DFT results

## Ba2TiS4 in Pnma, no. 62, electrons
r²SCAN + spin-orbit coupling results
maximum PF/τ at 300 K with a Seebeck coefficient of at least 100 μV/K in magnitude: 4.2 ×10¹⁰ W/(m K² s)

## ordered Mg0.8Cd0.2Se in P3m1, no. 156, holes
r²SCAN + spin-orbit coupling results
peak thermoelectric power factor per relaxation time at 300 K: 2.1 ×10¹⁰ W/(m K² s)
peak thermoelectric power factor per relaxation time at 600 K: 6.6 ×10¹⁰ W/(m K² s)
peak thermoelectric power factor per relaxation time at 900 K: 12 ×10¹⁰ W/(m K² s)

## Zr2TeS3 in C2/m, electrons
r²SCAN + spin-orbit coupling results
remark: The undoped crystal's own electrons and holes change the coefficient by 10 μV/K or more up to 10¹⁹ per cm³ at 300 K, up to 10²⁰ at 600 K and up to 10²¹ at 900 K, and the second set's often at heavier doping and lower temperature too. Those values, of which some even have their sign reversed, hang on the gap, and on giving electrons and holes the same relaxation time. r2SCAN usually makes a gap too narrow. HSE06 gives these bands a gap of 0.39 eV
peak thermoelectric power factor per relaxation time at 300 K: 16 ×10¹⁰ W/(m K² s)
peak thermoelectric power factor per relaxation time at 600 K: 41 ×10¹⁰ W/(m K² s)
peak thermoelectric power factor per relaxation time at 900 K: 53 ×10¹⁰ W/(m K² s)

## Ca2ZrO4 in Pbam, electrons
r²SCAN + spin-orbit coupling results
peak thermoelectric power factor per relaxation time at 300 K: 5.8 ×10¹⁰ W/(m K² s)
peak thermoelectric power factor per relaxation time at 600 K: 18 ×10¹⁰ W/(m K² s)
peak thermoelectric power factor per relaxation time at 900 K: 29 ×10¹⁰ W/(m K² s)

## Ag2GaAlO4 in P-3m1, no. 164, electrons
r²SCAN + spin-orbit coupling results
peak thermoelectric power factor per relaxation time at 300 K: 3.0 ×10¹⁰ W/(m K² s)
peak thermoelectric power factor per relaxation time at 600 K: 8.4 ×10¹⁰ W/(m K² s)
peak thermoelectric power factor per relaxation time at 900 K: 14 ×10¹⁰ W/(m K² s)

## Li3Ba2NbN4 in C2/c, no. 15, electrons
r²SCAN + spin-orbit coupling results
peak thermoelectric power factor per relaxation time at 300 K: 18 ×10¹⁰ W/(m K² s)
peak thermoelectric power factor per relaxation time at 600 K: 36 ×10¹⁰ W/(m K² s)
peak thermoelectric power factor per relaxation time at 900 K: 48 ×10¹⁰ W/(m K² s)

## cesium dichloroiodide in R-3m, no. 166, electrons
HSE06 + spin-orbit coupling results
peak thermoelectric power factor per relaxation time at 300 K: 28 ×10¹⁰ W/(m K² s)
peak thermoelectric power factor per relaxation time at 600 K: 51 ×10¹⁰ W/(m K² s)
peak thermoelectric power factor per relaxation time at 900 K: 52 ×10¹⁰ W/(m K² s)

## Zn4Se3S in R3m, electrons
r²SCAN + spin-orbit coupling results
peak thermoelectric power factor per relaxation time at 300 K: 1.5 ×10¹⁰ W/(m K² s)
peak thermoelectric power factor per relaxation time at 600 K: 4.2 ×10¹⁰ W/(m K² s)
peak thermoelectric power factor per relaxation time at 900 K: 7.4 ×10¹⁰ W/(m K² s)

## AgPt2S4 in P2/m, no. 10, electrons
HSE06 + spin-orbit coupling results
peak thermoelectric power factor per relaxation time at 300 K: 7.6 ×10¹⁰ W/(m K² s)
peak thermoelectric power factor per relaxation time at 600 K: 23 ×10¹⁰ W/(m K² s)
peak thermoelectric power factor per relaxation time at 900 K: 41 ×10¹⁰ W/(m K² s)

## chalcopyrite Ga0.5Al0.5P, holes
r²SCAN + spin-orbit coupling results
peak thermoelectric power factor per relaxation time at 300 K: 18 ×10¹⁰ W/(m K² s)
peak thermoelectric power factor per relaxation time at 600 K: 49 ×10¹⁰ W/(m K² s)
peak thermoelectric power factor per relaxation time at 900 K: 88 ×10¹⁰ W/(m K² s)

## AgScHfS4 in Imma, no. 74, electrons
HSE06 + spin-orbit coupling results
peak thermoelectric power factor per relaxation time at 300 K: 7.8 ×10¹⁰ W/(m K² s)
peak thermoelectric power factor per relaxation time at 600 K: 26 ×10¹⁰ W/(m K² s)
peak thermoelectric power factor per relaxation time at 900 K: 48 ×10¹⁰ W/(m K² s)

## germanium selenide in R-3m, no. 166, holes
r²SCAN + spin-orbit coupling results
remark: The undoped crystal's own electrons and holes change the coefficient by 10 μV/K or more up to 10¹⁹ per cm³ at 300 K, up to 10²⁰ at 600 K and up to 10²⁰ at 900 K, and the second set's often at heavier doping and lower temperature too. Those values, of which some even have their sign reversed, hang on the gap, and on giving electrons and holes the same relaxation time. r2SCAN usually makes a gap too narrow. HSE06 gives these bands a gap of 0.23 eV
maximum PF/τ at 900 K with a Seebeck coefficient of at least 100 μV/K in magnitude: 22 ×10¹⁰ W/(m K² s)